## FeNiZn2 in P4/mmm
GGA-PBEsol results
magnetic moment: 2.19 μB/formula unit

## Sr2ZnSeO6 in P6_3/mmc
r²SCAN results
magnetic moment: 0.00 μB/formula unit

## Y2MnGa3 in P6_3/mmc
GGA-PBEsol results
magnetic moment: 2.31 μB/formula unit

## Ni2Cu3Bi in P4/nmm
r²SCAN results
magnetic moment: 0.00 μB/formula unit

## BaGeP2S6 in Pc
r2SCAN+rVV10 results
magnetic moment: 0.00 μB/formula unit

## β-Li2TiO3 in C2/c
r²SCAN results
magnetic moment: 0.00 μB/formula unit

## YGe2 in Cmcm
r²SCAN results
magnetic moment: 0.00 μB/formula unit

## TlP6Cl in Cc
r²SCAN results
magnetic moment: 0.00 μB/formula unit